Calculated properties

Within HSE06+D3(BJ), LaSeAt [R-3m, No. 166] is found to have a unit cell volume (hexagonal axes) of 658.2 Å³ and a number of formula units Z of 6.

PbGe7 [Pmm2, No. 25] was studied in optB88-vdW, where its cell volume V (8 atoms) equals 213.8 Å³.

Within r2SCAN, Rb4TeO5 [P-1] is found to have a unit cell volume (Z = 2) of 379.2 Å³.

Cs27Ga11Te10 [P3, No. 143] was studied in r2SCAN, where its unit-cell volume (Z = 1) equals 2410 Å³ and its volume per atom equals 50.21 Å³.

Hg2SnGeAsP3 [P1, No. 1] was studied in r2SCAN, where its unit cell volume equals 197.0 Å³ and its number of formula units Z equals 1.

K2VO(P2O7) [P4bm, No. 100] was studied in r2SCAN+U, where its cell volume equals 371.8 Å³ and its number of formula units Z equals 2.

Within r2SCAN+rVV10, C10H9CdNO8 [P-1, No. 2] is found to have a volume of the conventional unit cell (58 atoms) of 562.6 Å³.

Within PBEsol, Sr5Se4Te [Immm, No. 71] is found to have a conventional cell volume (20 atoms) of 620.0 Å³ and a volume per atom of 31.00 Å³.

Within HSE06, Co2CuAgAl4 [C222] is found to have a unit cell volume of 206.4 Å³ and a number of atoms in the cell of 16.

La2AsTe [P4/mmm, No. 123] was studied in r2SCAN, where its cell volume (4 atoms) equals 127.8 Å³.

Hf2InN [R-3m] was studied in rev-vdW-DF2, where its cell volume V (hexagonal axes, Z = 3) equals 199.9 Å³ and its volume per atom equals 16.66 Å³.

Within r2SCAN+U, CoAlO3 [R-3, No. 148] is found to have a unit cell volume (hexagonal axes, 30 atoms) of 256.2 Å³.

CsTbCdSe3 [Cmcm, No. 63] was studied in r2SCAN0, where its unit-cell volume (Z = 4) equals 769.4 Å³.

Within r2SCAN, Y2MnO2Se2 [P-4m2, No. 115] is found to have a unit cell volume (Z = 1) of 133.1 Å³.

MnCoCd2 [P4/mmm, No. 123] was studied in rVV10, where its volume of the unit cell equals 66.24 Å³ and its number of formula units Z equals 1.

Within PBEsol, rock-salt KCl [Fm-3m] is found to have a unit cell volume of 243.8 Å³ and a number of atoms in the cell of 8.

Within r2SCAN+rVV10, K2LiYBi2 [Ibam, No. 72] is found to have a unit-cell volume of 865.4 Å³, a number of atoms in the cell of 24 and a volume per atom of 36.06 Å³.

BaPbZr2O6 [Pmm2, No. 25] was studied in SevenNet-l3i5 (machine-learned potential), where its conventional cell volume (10 atoms) equals 153.3 Å³.

CsCdInBr4 [P21/m] was studied in r2SCAN+rVV10, where its unit-cell volume equals 497.1 Å³ and its number of atoms in the cell equals 14.

TlBaO2Br [Cmcm, No. 63] was studied in HSE06, where its cell volume V (20 atoms) equals 501.2 Å³.

Within r2SCAN, Mg2Pt8As [P4/mmm, No. 123] is found to have a cell volume of 171.9 Å³ and a number of atoms in the cell of 11.

Within r2SCAN+rVV10, YHfSnN3 [Pnma, No. 62] is found to have a unit cell volume of 375.1 Å³, a number of atoms in the cell of 24 and a volume per atom of 15.63 Å³.

Ca3V2O8 [C2/m, No. 12] was studied in r2SCAN+rVV10, where its unit cell volume equals 329.4 Å³ and its number of atoms in the cell equals 26.

Within HSE03, W3GaC2 [P63/mmc, No. 194] is found to have a volume of the conventional unit cell of 147.8 Å³ and a number of formula units Z of 2.